DFT results

Q: What does r²SCAN give for a crystalline MoNi gate on HfO2, with 2 interfacial O atoms per nm² (remark: a learned potential made the glass; this method failed its lab check)?
A: The effective work function is 4.371 eV.

Task: estimate the r²SCAN result for Ir3Ba on amorphous HfO2 (remark: a learned potential made the glass; this method failed a lab check: effective work function on HfO₂).
Answer: effective work function 3.773 eV

Q: What does r²SCAN give for La3Ti on amorphous HfO2 (remark: a learned potential made the glass; this method failed a lab check: effective work function on HfO₂)?
A: The effective work function is 3.30 eV.

Task: estimate the r²SCAN result for a Mg3Au gate on SiO2 (remark: a learned potential made the glass).
Answer: effective work function 3.35 eV and vacuum work function of the separated metal slab 3.45 eV

Task: estimate the r²SCAN result for a largely disordered Sr gate on ZrO2, with 2 interfacial O atoms per nm² (remark: a learned potential made the glass; this method failed its lab check).
Answer: effective work function 3.428 eV

Q: What does r²SCAN give for a crystalline MoC gate on HfO2 (remark: a learned potential made the glass; this method failed its lab check)?
A: The effective work function is 4.300 eV.

Q: What does r²SCAN give for an Os3Pt gate on HfO2 (remark: a learned potential made the glass; this method failed a lab check: effective work function on HfO₂)?
A: The effective work function is 4.679 eV.

Task: estimate the r²SCAN result for a crystalline Hf3YC4 gate on ZrO2, with 7 interfacial O atoms per nm² (remark: a learned potential made the glass; this method failed its lab check).
Answer: effective work function 3.994 eV

Q: What does r²SCAN give for a TaSi3 gate on Al2O3 (remark: a learned potential made the glass; this method failed a lab check: effective work function on HfO₂)?
A: The effective work function is 4.147 eV.

Task: estimate the r²SCAN result for a Tc gate on ZrO2 (remark: a learned potential made the glass; this method failed a lab check: effective work function on HfO₂).
Answer: effective work function 4.252 eV

Task: estimate the r²SCAN result for crystalline VN on amorphous HfO2 (remark: a learned potential made the glass; this method failed its lab check).
Answer: effective work function 4.010 eV

Task: estimate the r²SCAN result for largely disordered NbTl on amorphous ZrO2 with 2 O/nm² between them (remark: a learned potential made the glass; this method failed its lab check).
Answer: effective work function 3.855 eV

Q: What does r²SCAN give for Al3Co on amorphous ZrO2 (remark: a learned potential made the glass; this method failed a lab check: effective work function on HfO₂)?
A: The effective work function is 3.645 eV.

Q: What does r²SCAN give for a Ni3Mn gate on Al2O3 (remark: a learned potential made the glass; this method failed a lab check: effective work function on HfO₂)?
A: The effective work function is 4.429 eV.

Q: What does r²SCAN give for an OsTa gate on Al2O3 (remark: a learned potential made the glass; this method failed a lab check: effective work function on HfO₂)?
A: The effective work function is 4.000 eV.

Q: What does r²SCAN give for crystalline Ti3Zn on amorphous ZrO2 (remark: a learned potential made the glass; this method failed its lab check)?
A: The effective work function is 3.674 eV.

Q: What does r²SCAN give for a Pt3Ir gate on HfSiO4 (remark: a learned potential made the glass; this method failed a lab check: effective work function on HfO₂)?
A: The effective work function is 5.37 eV.

Q: What does r²SCAN give for a HfPt gate on HfSiO4 (remark: a learned potential made the glass; this method failed a lab check: effective work function on HfO₂)?
A: The effective work function is 4.117 eV.

Q: What does r²SCAN give for a SnTa gate on ZrO2 (remark: a learned potential made the glass; this method failed a lab check: effective work function on HfO₂)?
A: The effective work function is 4.313 eV.

Task: estimate the r²SCAN result for an In3La gate on Al2O3 (remark: a learned potential made the glass; this method failed a lab check: effective work function on HfO₂).
Answer: effective work function 3.719 eV